Calculated properties

Task: estimate the r2SCAN+rVV10 shifted to the HSE06 gap result for Zr₂SeS₃ (space group C2/m, monoclinic).
Answer: calculated optical absorption onset relative to E_g 0.73 eV, absorption threshold for vertical transitions at α = 10 μm⁻¹ 2.23 eV, absorption coefficient at 589 nm from direct transitions 2.0 per μm and theoretical maximum power conversion efficiency of a 0.5 μm thick solar cell from direct absorption 14.7 %

Task: estimate the r2SCAN+rVV10 result for Sb₂Br₉ (space group P3̄m1, trigonal).
Answer: wavelength at the reflectance minimum 520 nm and reflectance at the local minimum of the reflection spectrum 7 %

Task: estimate the r²SCAN result for TiMoGe (space group Pmmn, orthorhombic).
Answer: real relative permittivity (n² − k²) at 633 nm 4.3 and imaginary part of the dielectric function at 633 nm 24

Q: What does r²SCAN give for a (101̄0)-cut slab of ZrTiMn₄ (~12 Å thick, outermost Mn replaced by Fe) (remark: doubtful)?
A: The work function is 3.90 eV.

Q: What does rev-vdW-DF2 give for orthorhombic germanium monosulfide (remark: doubtful)?
A: The extinction coefficient k at 589 nm is 1.084.

Q: What does r²SCAN give for Mg₂Al₃VS₈ (space group R3̄m, rhombohedral)?
A: The convex hull distance ΔE_hull is 33 meV/atom, the crystal binding energy relative to isolated atoms is 4.39 eV per atom and the volumetric mass density is 2.73 g/cc.

Q: What does LAK give for FeIn (space group P6/mmm, hexagonal) (remark: doubtful: it includes the strain energy of another functional's geometry)?
A: The formation energy from the elements is 0.17 eV per atom.

Q: What does r²SCAN give for a neutral Co-site vacancy in Co₂VAl (space group Fm3̄m, cubic) (at the Co-rich extreme)?
A: The ΔE_f without atomic relaxation is 2.19 eV and the change in net magnetisation is -3 μB.

Q: What does HSE give for the (010) face of MnCoB₂ (space group Pmc2₁, orthorhombic) (7.9 Å slab)?
A: The max. atomic spin moment m_s is 3.894 μB.

Task: estimate the HSE result for FrRb₃S₂ (space group P4̄m2, tetragonal).
Answer: calculated E_g^dir 2.73 eV, calculated electronic band gap E_g with SOC included 2.53 eV and calculated minimum vertical band gap in the presence of SOC 2.69 eV

Q: What does r²SCAN give for La₂PdAu₃Ge₄ (space group P4mm, tetragonal)?
A: The modulus of rigidity (G) is 35.1 GPa, the elastic modulus (E) is 94.8 GPa, the Poisson coefficient is 0.35, the volumetric mass density is 10.2 g/cc, the inverse volume compressibility is 106 GPa and the universal anisotropy factor A_U is 0.15.

Q: What does r²SCAN give for the (10-11) surface of Pt2Sn3 (space group P63/mmc) (ending in 2 Sn over Pt)?
A: The work function is 4.57 eV.

Q: What does r2SCAN+rVV10 shifted to the HSE06 gap give for Cs(C₂HO₄)(C₂H₂O₄)·2H₂O (space group P1̄, triclinic)?
A: The refractive index at 589 nm in a direction 30° from the a axis is 1.50, the RI at 589 nm (13° from the c axis) is 1.59 and the index of refraction at 36° to the b-axis for a wavelength of 589 nm is 1.67.

Task: estimate the r²SCAN result for Cu₁₀Zn (space group C2/m, monoclinic).
Answer: real relative permittivity (n² − k²) at 633 nm -11 and imaginary part of the dielectric function at 633 nm 6.1

Task: estimate the r2SCAN with HSE06 band edges result for Sr replacing Cs in Cs₂I₄O₁₁ (space group P2₁/c, monoclinic) (Wyck. 4e, frac. coords [0.37, 0.25, 0.43]).
Answer: zero-phonon line for hole capture in charge state -1 2.21 eV, lattice reorganization energy λ (h⁺ capture, initial q = -1) 1.14 eV, PL peak position for radiative hole capture by the -1 charge state 1.07 eV and full width at half maximum of the emission band at 300 K for hole capture at charge -1 0.62 eV

Task: estimate the PET-OMat-S (machine-learned potential) result for Nb₂FePtSn₂ (space group I4̄2d, tetragonal) (remark: without LO-TO splitting).
Answer: maximum zone-center phonon frequency (no LO-TO splitting) 264 cm⁻¹

Task: estimate the PBEsol+DMFT result for Fe₅Al₃ (space group Im3̄m, cubic) ((001) biaxial strain, ε = +1%).
Answer: largest lasting magnetic moment of any d shell in the paramagnetic regime 2.131 μB and instantaneous d-shell moment (maximum over sites) 2.482 μB

Q: What does HSE give for Cs₃TeO₄F (space group P4̄3m, cubic)?
A: The formation energy from the elements is -1.68 eV per atom.

Q: What does r2SCAN+rVV10 give for Rb₃Ac₂NpSe₆ (space group C2/m, monoclinic)?
A: The formation energy from the elements is -1.99 eV per atom.

Task: estimate the r²SCAN result for Y₄CoPt (space group C2/c, monoclinic).
Answer: formation energy from the elements -0.48 eV per atom

Q: What does r²SCAN give for Pt₅Ag₂ZnB₂ (space group P4/mbm, tetragonal)?
A: The principal component of the electric field gradient at the boron site is 0.70 ×10²¹ V/m², the electric field gradient asymmetry η at the boron nucleus is 0.90, the absolute value of the nuclear quadrupole coupling constant of boron is 0.685 MHz and the highest-frequency B NQR line is 0.386 MHz.

Task: estimate the Boltzmann equation in PBEsol result for ZnMnGa₄S₈ (space group P4̄, tetragonal) (temperature: 300).
Answer: mean relative phonon linewidth at 300 K (BTE, PBEsol) 1.00 % and fraction of lattice thermal conductivity due to wave-like tunneling at 300 K from the Boltzmann transport equation with PBEsol 1.00 %

Task: estimate the r2SCAN+U result for LaSmCr₂O₈ (space group I4̄m2, tetragonal).
Answer: in-plane (ab) hole effective mass 4.2 mₑ and m_h* along c 4.2 mₑ

Task: estimate the r²SCAN result for BaCa₄Rh₂ (space group Ima2, orthorhombic).
Answer: bare plasma frequency ω_pl 2.28 eV, root-mean-square Fermi velocity 3.38 ×10⁵ m/s, product of resistivity and mean free path 33.6 ×10⁻¹⁶ Ω m², min. plasma freq. 1.63 eV, ω_p,max 2.85 eV and ρ_0λ along the best axis 22.0 ×10⁻¹⁶ Ω m²

Q: What does HSE06 + spin-orbit coupling give for As₂TeSe₂ (space group C2/m, monoclinic)?
A: The undoped conductivity σ divided by scattering time τ at 600 K is 0.0013 ×10¹⁸ per Ω m s and the undoped conductivity σ divided by scattering time τ at 900 K is 0.046 ×10¹⁸ per Ω m s.

Q: What does r2SCAN+rVV10 give for Rb₄AgU₃S₈ (space group R3̄m, rhombohedral)?
A: The magnetic moment is 0.44 μB/atom.

Q: What does r²SCAN give for SrAg₂Zn₉ (space group R3̄m, rhombohedral)?
A: The real relative permittivity (n² − k²) at 633 nm is -7.1 and the imaginary part of the dielectric function at 633 nm is 30.

Q: What does r²SCAN give for Zn₃BeSe₄ (space group I4̄2m, tetragonal) (remark: signs depend on the cell's orientation)?
A: The d14 coefficient for second-harmonic generation is -15.4 pm/V.

Task: estimate the HSE result for conduction-band electrons in NdAgPb (space group P6₃mc, hexagonal).
Answer: peak τ-scaled power factor σS²/τ at 300 K 2.4 ×10¹⁰ W/(m K² s), peak τ-scaled power factor σS²/τ at 600 K 8.3 ×10¹⁰ W/(m K² s) and peak τ-scaled power factor σS²/τ at 900 K 14 ×10¹⁰ W/(m K² s)

Q: What does r²SCAN give for Pd₃Zn₅ (space group Fmmm, orthorhombic)?
A: The atomic volume is 14.0 Å3/atom.

Q: What does HSE06 + spin-orbit coupling give for conduction-band electrons in AgIr(SO₄)₂ (space group C2/m, monoclinic)?
A: The S (900 K, doping 1e+18 cm⁻³) is -805 μV/K, the S (900 K, doping 1e+19 cm⁻³) is -607 μV/K, the S (900 K, doping 1e+20 cm⁻³) is -408 μV/K and the S (900 K, doping 1e+21 cm⁻³) is -206 μV/K.

Q: What does r2SCAN+rVV10 give for TeSe (space group I4/m)?
A: The stiffness matrix element C16 is -4.0 GPa.